r2SCAN+rVV10 predicts that ordered TiTe$_{1.5}$S$_{0.5}$ (space group No. 6) has an elastic constant C$_{11}$ of 87.6 GPa, an elastic constant C$_{12}$ of 23.5 GPa, an elastic constant C$_{13}$ of 12.1 GPa, an elastic constant C$_{22}$ of 89.1 GPa, an elastic constant C$_{23}$ of 12.7 GPa and an elastic constant C$_{33}$ of 29.1 GPa.